{"compound": "4H-GeC", "method": "GFN1-xTB (tight binding)", "cell volume [Å³]": 99.40, "number of atoms in the cell": 8}
{"compound": "ZrRhPdCu", "space_group": "F-43m", "method": "r2SCAN meta-GGA", "cell volume (Z = 4) [Å³]": 245.4}
{"compound": "SrO", "space_group": "No. 160", "method": "r2SCAN meta-GGA", "cell volume (hexagonal axes, 54 atoms) [Å³]": 927.2, "volume per atom [Å³]": 17.17}
{"compound": "BaNd2S4", "space_group": "No. 62", "method": "r²SCAN+rVV10", "cell volume (28 atoms) [Å³]": 748.4}
{"compound": "LaZnFeO4", "space_group": "No. 160", "method": "PET-OMat-S (machine-learned potential)", "cell volume (hexagonal axes) [Å³]": 296.8, "number of formula units Z": 3}
{"compound": "CsRbH4N2", "space_group": "No. 6", "method": "r2SCAN meta-GGA", "cell volume [Å³]": 133.1, "number of formula units Z": 1, "volume per atom [Å³]": 16.64}
{"compound": "Sc2SnSe4", "space_group": "No. 227", "method": "PET-MAD-S 1.6 (machine-learned potential)", "cell volume [Å³]": 1540, "number of formula units Z": 8}
{"compound": "Cs2SrVO4", "space_group": "P21/m", "method": "r²SCAN+U", "cell volume [Å³]": 341.3, "number of formula units Z": 2, "volume per atom [Å³]": 21.33}